{"formula": "tetragonal CaMgIn4Sn2", "sg": "P4/mmm", "xc": "r2SCAN meta-GGA", "unit cell volume (8 atoms) [Å³]": 203.4}
{"formula": "monoclinic Hf2ZrTi2S10", "sg": "C2/m", "xc": "SevenNet-0+D3(BJ) (machine-learned potential)", "unit cell volume [Å³]": 602.0, "number of formula units Z": 2, "volume per atom [Å³]": 20.07}
{"formula": "hexagonal Ta4Nb3", "sg": "P6/mmm", "xc": "HSE06 hybrid DFT", "volume of the conventional unit cell (Z = 1) [Å³]": 128.6}
{"formula": "tetragonal TaZn2Si", "sg": "P4/mmm", "xc": "HSE06 hybrid DFT", "volume of the conventional unit cell (4 atoms) [Å³]": 58.87}
{"formula": "rhombohedral Ba3Cr2O8", "sg": "R-3m", "xc": "HSEsol", "conventional cell volume (hexagonal axes) [Å³]": 589.7, "number of atoms in the cell": 39, "volume per atom [Å³]": 15.12}
{"formula": "monoclinic Hf2InTe4", "sg": "P2/m", "xc": "SevenNet-l3i5 (machine-learned potential)", "unit cell volume [Å³]": 243.1, "number of atoms in the cell": 7}
{"formula": "hexagonal Hg", "sg": "P6/mmm", "xc": "PBE+D3", "volume of the conventional unit cell (3 atoms) [Å³]": 83.62, "volume per atom [Å³]": 27.87}
{"formula": "orthorhombic CrCo2B4", "sg": "Immm", "xc": "DFT (PBEsol)", "volume of the conventional unit cell [Å³]": 104.5, "number of formula units Z": 2}
{"formula": "tetragonal MgIr2Si2", "sg": "I4/mmm", "xc": "DFT (PBEsol)", "unit cell volume [Å³]": 156.5, "number of formula units Z": 2}
{"formula": "orthorhombic RbMgAu4", "sg": "Cmmm", "xc": "r2SCAN meta-GGA", "unit cell volume (Z = 2) [Å³]": 270.1}
{"formula": "Ag", "xc": "MEAM (force field)", "cell volume V (4 atoms) [Å³]": 67.56}
{"formula": "tetragonal BaCoPtP2", "sg": "I-4m2", "xc": "DFT (PBEsol)", "unit cell volume [Å³]": 187.3, "number of formula units Z": 2}
{"formula": "rhombohedral HfCo3B2", "sg": "R-3m", "xc": "r2SCAN meta-GGA", "volume of the conventional unit cell (hexagonal axes, 54 atoms) [Å³]": 535.7}
{"formula": "rhombohedral TaW2N3", "sg": "R32", "xc": "MACE-MPA-0 (machine-learned potential)", "cell volume (hexagonal axes) [Å³]": 182.8, "number of atoms in the cell": 18, "volume per atom [Å³]": 10.15}
{"formula": "α-GdC2", "xc": "PET-OMat-S (machine-learned potential)", "remark": "not the ground state", "cell volume [Å³]": 87.56, "number of atoms in the cell": 6}
{"formula": "orthorhombic Sc3RuC4", "sg": "Immm", "xc": "DFT (PBEsol)", "unit cell volume (Z = 2) [Å³]": 179.8, "volume per atom [Å³]": 11.24}